Simulation summary

DFT-r2SCAN run on K2RuBr2F4 in C2/m finished: energy above the ground-state hull = 25 meV atom⁻¹, cohesive energy (E_coh) = 3.66 eV atom⁻¹, mass per unit volume = 3.44 g cm⁻³
DFT-r2SCAN run on Na4Lu(CO3)3F in Cc finished: energy above the ground-state hull = 0.0 meV atom⁻¹, cohesive energy (E_coh) = 5.44 eV atom⁻¹, mass per unit volume = 3.63 g cm⁻³
r²SCAN+rVV10 run on triclinic C8H24Ge2InP in No. 2 finished: energy above the ground-state hull = 91 meV atom⁻¹, cohesive energy (E_coh) = 3.81 eV atom⁻¹, mass per unit volume = 1.89 g cm⁻³
DFT-r2SCAN run on trigonal SrTaSbO6 in No. 163 finished: energy above the ground-state hull = 54 meV atom⁻¹, cohesive energy (E_coh) = 5.89 eV atom⁻¹, mass per unit volume = 6.18 g cm⁻³, E_form (SOC) = -2.629 eV atom⁻¹
r²SCAN+U run on rutile-type cobalt(II) fluoride finished: energy above the ground-state hull = 0.0 meV atom⁻¹, mass per unit volume = 4.59 g cm⁻³ [lab value: density 4.5 g/cm³]
r²SCAN+rVV10 run on triclinic C10H10Cl2N2OS in No. 2 finished: energy above the ground-state hull = 269 meV atom⁻¹, cohesive energy (E_coh) = 4.74 eV atom⁻¹, mass per unit volume = 1.63 g cm⁻³
DFT-r2SCAN run on hexagonal RbSc(SeO3)2 in No. 186 finished: energy above the ground-state hull = 0.0 meV atom⁻¹, cohesive energy (E_coh) = 4.58 eV atom⁻¹, mass per unit volume = 3.80 g cm⁻³
r²SCAN+rVV10 run on triclinic C4H20B20Te4 in No. 2 finished: energy above the ground-state hull = 97 meV atom⁻¹, cohesive energy (E_coh) = 4.48 eV atom⁻¹, mass per unit volume = 2.46 g cm⁻³, E_form (SOC) = -0.030 eV atom⁻¹
r²SCAN+rVV10 run on Cs3LiTh3Te8 in R-3m finished: energy above the ground-state hull = 74 meV atom⁻¹, cohesive energy (E_coh) = 4.26 eV atom⁻¹, mass per unit volume = 5.48 g cm⁻³, E_form (SOC) = -1.387 eV atom⁻¹
DFT-r2SCAN run on rhombohedral Rb2Pt(OH)6 in No. 148 finished: energy above the ground-state hull = 0.0 meV atom⁻¹, cohesive energy (E_coh) = 3.75 eV atom⁻¹, mass per unit volume = 4.71 g cm⁻³, E_form (SOC) = -1.204 eV atom⁻¹
DFT-r2SCAN run on orthorhombic Na3IrH6 in No. 62 finished: energy above the ground-state hull = 0.0 meV atom⁻¹, cohesive energy (E_coh) = 2.90 eV atom⁻¹, mass per unit volume = 3.85 g cm⁻³, E_form (SOC) = -0.466 eV atom⁻¹
r²SCAN+U run on trigonal Ba3CeU2O9 in No. 156 finished: energy above the ground-state hull = 60 meV atom⁻¹, mass per unit volume = 7.22 g cm⁻³
r²SCAN+U run on tetragonal Ba2NbVO6 in No. 139 finished: energy above the ground-state hull = 0.0 meV atom⁻¹, mass per unit volume = 6.43 g cm⁻³
r²SCAN+U run on orthorhombic Na2TiVO5 in No. 36 finished: energy above the ground-state hull = 45 meV atom⁻¹, mass per unit volume = 3.53 g cm⁻³
r²SCAN+rVV10 run on Cs8As2Te in Immm finished: energy above the ground-state hull = 0.0 meV atom⁻¹, cohesive energy (E_coh) = 2.04 eV atom⁻¹, mass per unit volume = 4.49 g cm⁻³, E_form (SOC) = -0.688 eV atom⁻¹
r²SCAN+rVV10 run on monoclinic C18H14N2 in No. 7 finished: energy above the ground-state hull = 149 meV atom⁻¹, cohesive energy (E_coh) = 5.34 eV atom⁻¹, mass per unit volume = 1.32 g cm⁻³
r²SCAN+rVV10 run on monoclinic C4H6CuO6 in No. 14 finished: energy above the ground-state hull = 156 meV atom⁻¹, cohesive energy (E_coh) = 4.66 eV atom⁻¹, mass per unit volume = 2.34 g cm⁻³
r²SCAN+rVV10 run on C8H10Br3Cu2NO2 in P-1 finished: energy above the ground-state hull = 188 meV atom⁻¹, cohesive energy (E_coh) = 4.44 eV atom⁻¹, mass per unit volume = 2.77 g cm⁻³
r²SCAN+U run on FeOsO4 in I41md finished: energy above the ground-state hull = 6 meV atom⁻¹, mass per unit volume = 8.06 g cm⁻³, E_form (SOC) = -1.429 eV atom⁻¹
r²SCAN+U run on orthorhombic PbCdMn2F8 in No. 65 finished: energy above the ground-state hull = 56 meV atom⁻¹, mass per unit volume = 5.24 g cm⁻³, E_form (SOC) = -2.658 eV atom⁻¹
DFT-r2SCAN run on monoclinic Cs2Pt(CN)4Cl2 in No. 15 finished: energy above the ground-state hull = 345 meV atom⁻¹, cohesive energy (E_coh) = 4.91 eV atom⁻¹, mass per unit volume = 3.49 g cm⁻³, E_form (SOC) = -0.355 eV atom⁻¹
r²SCAN+rVV10 run on orthorhombic Bi2OSCl2 in No. 26 finished: energy above the ground-state hull = 77 meV atom⁻¹, cohesive energy (E_coh) = 3.36 eV atom⁻¹, mass per unit volume = 6.70 g cm⁻³, E_form (SOC) = -0.958 eV atom⁻¹
DFT-r2SCAN run on NaCa2PuF8 in I4/mmm finished: energy above the ground-state hull = 5 meV atom⁻¹, cohesive energy (E_coh) = 5.30 eV atom⁻¹, mass per unit volume = 4.98 g cm⁻³, E_form (SOC) = -3.982 eV atom⁻¹
r²SCAN+rVV10 run on Rb2CaCd2S4 in C2/m finished: energy above the ground-state hull = 16 meV atom⁻¹, cohesive energy (E_coh) = 3.48 eV atom⁻¹, mass per unit volume = 3.88 g cm⁻³